According to r2SCAN meta-GGA, hexagonal LaRh$_{2}$Zn$_{3}$ (P6/mmm) has a volume of the conventional unit cell (Z = 1) of 104.8 Å³ and a volume per atom of 17.47 Å³.
According to r2SCAN+rVV10, orthorhombic CePaSe$_{3}$ (Pnma) has a volume of the conventional unit cell (20 atoms) of 523.2 Å³.
According to r2SCAN+rVV10, monoclinic CsRbPdGe$_{2}$ (C2) has a volume of the conventional unit cell of 628.6 Å³ and a number of atoms in the cell of 20.
At the rigid-ion Morse (force field) level, wurtzite ZnO (P63mc) shows a volume of the conventional unit cell of 46.52 Å³ and a number of formula units Z of 2.
According to PET-MAD-S 1.6 (machine-learned potential), monoclinic Zn$_{3}$Sn$_{3}$Se$_{2}$Te$_{4}$ (C2/m) (remark: doubtful: it relaxed to a cell whose proportions differ from the given one's by over 8%) has a volume of the conventional unit cell of 662.2 Å³, a number of atoms in the cell of 24 and a volume per atom of 27.59 Å³.
According to GGA-PBE, tetragonal GdRuPO (P4/nmm) has a volume of the conventional unit cell (8 atoms) of 129.2 Å³.
According to GGA-PBEsol, orthorhombic InAlP$_{2}$ (Pmc2$_{1}$) has a volume of the conventional unit cell of 181.9 Å³, a number of formula units Z of 2 and a volume per atom of 22.74 Å³.
At the r2SCAN meta-GGA level, A15 Mo$_{3}$Ga shows a volume of the conventional unit cell (Z = 2) of 120.5 Å³ and a volume per atom of 15.06 Å³.
According to MACE-MPA-0 (machine-learned potential), orthorhombic Mo$_{3}$WCr$_{2}$Pd$_{2}$N$_{2}$ (Fmmm) has a volume of the conventional unit cell of 527.5 Å³ and a number of atoms in the cell of 40.
At the PET-OMat-S (machine-learned potential) level, monoclinic VCrTi$_{2}$Ta$_{2}$C$_{6}$ (C2) shows a volume of the conventional unit cell (Z = 2) of 244.1 Å³.
According to r2SCAN meta-GGA, KAsP2S6 (P1) has a volume of the conventional unit cell of 276.9 Å³ and a number of formula units Z of 1.
At the MS1 level, MgBeZn2S4 (P3m1) shows a volume of the conventional unit cell of 154.3 Å³ and a number of atoms in the cell of 8.
According to r2SCAN+rVV10, BaPb4Te5 (Immm) has a volume of the conventional unit cell of 720.4 Å³, a number of formula units Z of 2 and a volume per atom of 36.02 Å³.
At the N12 level, Ir2Ni (P-3m1) shows a volume of the conventional unit cell of 39.14 Å³ and a number of formula units Z of 1.
At the r2SCAN meta-GGA level, LuMoO4 (P-1) shows a volume of the conventional unit cell (12 atoms) of 151.0 Å³.
At the r2SCAN meta-GGA level, cubic Ti$_{3}$Ru (Fm$\bar{3}$m) shows a volume of the conventional unit cell (16 atoms) of 252.2 Å³.